Calculated properties

With PBE, we obtain for rock-salt PbTe a unit-cell volume of 286.7 Å³, a number of atoms in the cell of 8 and a volume per atom of 35.84 Å³. Calculations on CuLa2LiO2Se2 [P-4m2] with rMS-RPBEl yield a unit-cell volume (8 atoms) of 149.2 Å³ and a volume per atom of 18.65 Å³. With r2SCAN, we obtain for Pd3SiSr4 [Pmm2] a unit-cell volume of 226.3 Å³ and a number of atoms in the cell of 8. Calculations on As2Li4Se3 [P2/c] with r2SCAN yield a unit-cell volume (18 atoms) of 391.5 Å³. With HSE06, we obtain for O3-NaScO2 [R-3m] a unit-cell volume (hexagonal axes, 12 atoms) of 140.2 Å³ and a volume per atom of 11.68 Å³. With r²SCAN+D4, we obtain for Ag2BiI3Te [Cm] a unit-cell volume (14 atoms) of 466.3 Å³ and a volume per atom of 33.31 Å³. With SevenNet-0 (machine-learned potential), we obtain for Al2NiRh [P4/mmm] a unit-cell volume of 51.80 Å³ and a number of atoms in the cell of 4. Calculations on Al2BaS4 [P4/nbm] with PBEsol yield a unit-cell volume (Z = 2) of 346.1 Å³. Calculations on S3Sb2 [P21/m] with rev-vdW-DF2 yield a unit-cell volume of 249.2 Å³, a number of formula units Z of 2 and a volume per atom of 24.92 Å³. With rSCAN, we obtain for GaP [R-3m] a unit-cell volume (hexagonal axes) of 247.4 Å³ and a number of formula units Z of 6. Calculations on AsCaClMg [R-3m] with HSE06+D3 yield a unit-cell volume (hexagonal axes, 24 atoms) of 594.9 Å³. With r²SCAN+rVV10, we obtain for Ac4InTe3 [Pm-3m] a unit-cell volume of 303.7 Å³, a number of formula units Z of 1 and a volume per atom of 37.96 Å³.